FeGa$_{2}$Sn in C2/m
functional: r2SCAN
unit cell volume (Z = 40): 3309 Å³

W4Mo3 in Fmmm
functional: PBEsol
unit cell volume (28 atoms): 435.9 Å³
volume per atom: 15.57 Å³

Cs$_{2}$Sn$_{2}$O$_{3}$ in Pnma
functional: r²SCAN+rVV10
cell volume (Z = 4): 733.0 Å³

PbBiO$_{2}$I in I4mm
functional: r2SCAN
unit cell volume: 226.8 Å³
number of formula units Z: 2

Cu$_{6}$ZnO$_{8}$ in Fm$\bar{3}$m
functional: MACE-MPA-0 (machine-learned potential)
unit cell volume: 770.9 Å³
number of atoms in the cell: 60

Hf2NbN2 in I4/mmm
functional: PBE
unit cell volume: 134.5 Å³
number of atoms in the cell: 10

AgFeOTe in R3m
functional: PET-OMat-S (machine-learned potential)
remark: not the ground state
cell volume (hexagonal axes): 251.6 Å³
number of atoms in the cell: 12

LaCu$_{2}$P$_{2}$ in I4/mmm
functional: HSEsol
volume of the conventional unit cell (Z = 2): 164.6 Å³

Ga$_{2}$ZrO$_{3}$ in P2$_{1}$/c
functional: r2SCAN
conventional cell volume (Z = 12): 1009 Å³
volume per atom: 14.01 Å³

Ba$_{2}$ZrTiO$_{6}$ in Fm$\bar{3}$m
functional: PBEsol
volume of the unit cell: 540.6 Å³
number of formula units Z: 4

Ca$_{2}$Pd$_{2}$Al in C2/c
functional: r2SCAN
unit-cell volume: 432.4 Å³
number of atoms in the cell: 20
volume per atom: 21.62 Å³

LaIr$_{2}$SnSi in P4/nmm
functional: r2SCAN
cell volume V: 194.3 Å³
number of formula units Z: 2

HfSi$_{3}$O$_{8}$ in P2/m
functional: r2SCAN
unit-cell volume (12 atoms): 106.7 Å³
volume per atom: 8.891 Å³

CrPd2Au in P4/mmm
functional: r2SCAN
unit cell volume (4 atoms): 61.74 Å³

Fe$_{3}$Ir$_{5}$ in P2/m
functional: PBEsol
cell volume V: 103.6 Å³
number of formula units Z: 1

TiAlSi in P-62m
functional: r2SCAN
cell volume: 134.5 Å³
number of formula units Z: 3
volume per atom: 14.94 Å³

Nb$_{6}$TeSe in Pm$\bar{3}$
functional: LDA
unit cell volume: 133.9 Å³
number of formula units Z: 1

Ru$_{5}$Ge$_{2}$Si$_{3}$ in P2/m
functional: MACE-MPA-0 (machine-learned potential)
volume of the conventional unit cell: 131.1 Å³
number of formula units Z: 1

RhLi$_{2}$Ga in P4/mmm
functional: PET-MAD-S 1.6 (machine-learned potential)
unit-cell volume (Z = 1): 53.71 Å³

MgHfO3 in R3c
functional: PBEsol
volume of the conventional unit cell (hexagonal axes, Z = 6): 337.4 Å³

Ti$_{3}$HgCd in I4mm
functional: PBEsol
cell volume V: 177.1 Å³
number of formula units Z: 2

Zr$_{2}$Zn$_{2}$Sn in Fdd2
functional: r2SCAN
unit cell volume: 763.2 Å³
number of atoms in the cell: 40

MgGa$_{2}$Te$_{4}$ in R$\bar{3}$m
functional: r²SCAN+rVV10
cell volume (hexagonal axes): 640.7 Å³
number of atoms in the cell: 21

ordered Hf$_{0.5}$Zr$_{1.5}$Ni$_{3}$ in Cm
functional: PET-OMat-S (machine-learned potential)
unit cell volume: 305.7 Å³
number of atoms in the cell: 20

ScAl$_{4}$As$_{5}$ in I$\bar{4}$
functional: GFN1-xTB (tight binding)
unit cell volume: 416.8 Å³
number of atoms in the cell: 20
volume per atom: 20.84 Å³

MnIr$_{3}$Al$_{2}$ in P4/mmm
functional: r2SCAN
cell volume (Z = 1): 81.96 Å³

AuCoIn$_{2}$Sn$_{6}$ in C2
functional: PBEsol
volume of the unit cell: 458.8 Å³
number of formula units Z: 2

CsLi$_{4}$MgH$_{7}$ in P6$_{3}$mc
functional: r2SCAN
conventional cell volume: 313.3 Å³
number of formula units Z: 2
volume per atom: 12.05 Å³

Ca$_{4}$MgTe$_{4}$S in Immm
functional: optB88-vdW
volume of the conventional unit cell: 591.7 Å³
number of atoms in the cell: 20

Zr6AuBi in I4/mmm
functional: r2SCAN
volume of the unit cell (Z = 2): 359.5 Å³

ZrNbN2 in P-6m2
functional: r2SCAN
unit cell volume (Z = 1): 45.18 Å³
volume per atom: 11.29 Å³

Ca$_{2}$Rh$_{3}$Si$_{5}$ in Ibam
functional: r2SCAN
unit-cell volume: 656.8 Å³
number of atoms in the cell: 40
volume per atom: 16.42 Å³